DFT results

Compound & Symmetry & experiment & Functional & Remark & Formation energy per atom [eV/atom] \\
\hline
ScHfIn6 & P4/mmm & - & r2SCAN & - & -0.27 \\
C32H28N10O4S2 & P-1 & - & r²SCAN+rVV10 & - & -0.07 \\
MoPAs & Cmc21 & - & PBEsol & - & -0.49 \\
CuCsBr2Cl & I4/mmm & - & r²SCAN+rVV10 & - & -1.24 \\
InSbSe2 & C2/m & - & PET-MAD-S 1.6 (machine-learned potential) & - & -0.43 \\
Ta3Y2Si4 & P21/c & - & r2SCAN & - & -0.81 \\
HfNa2BaSe3S & Cm & - & PBEsol & - & -1.44 \\
C-type Dy2O3 & - & formation enthalpy -1865 kJ/mol (from heat of combustion of Dy metal) & BEEF-vdW & - & -3.61 \\
In3GaTe10 & Cm & - & PET-MAD-S 1.6+D3(BJ) (machine-learned potential) & - & -0.31 \\
CuPdBa2 & Amm2 & - & HSE06 & doubtful: it includes the strain energy of another functional's geometry & -0.34 \\
ScIn2AlN4 & Pm & - & rSCAN & - & -0.91 \\
TcLi2F6 & P-3m1 & - & PET-MAD-S 1.6 (machine-learned potential) & - & -2.51 \\
CdCN2 & I-4m2 & - & rev-vdW-DF2 & - & 0.07 \\
ordered WSe1.5Te0.5 & P-6m2 & - & PBEsol & doubtful: it includes the strain energy of another functional's geometry & -0.45 \\
CaZn2Br6·6H2O & C2/m & - & r²SCAN+rVV10 & - & -1.21 \\
CsMoS2O8 & P-3 & - & r²SCAN+U & - & -1.87 \\
Al3Zn3Ti2 & Pmmm & - & r2SCAN & - & -0.40 \\
NbMoVS6 & Cm & - & LDA & doubtful: it includes the strain energy of another functional's geometry & -1.13 \\
Zn3HgMg2Se6 & P3m1 & - & PBEsol & - & -0.75 \\
Heusler InFeCo2 & - & - & r2SCAN & - & 0.04 \\
Na2GeIrO6 & P21/c & - & r2SCAN & - & -1.37 \\
Sn2In3PtY3 & P-62m & - & r2SCAN & - & -0.79 \\
AgTeF6 & Fm-3m & - & LDA & - & -1.82 \\
BaBi2Mo4O16 & C2/c & - & r²SCAN+rVV10 & - & -2.18 \\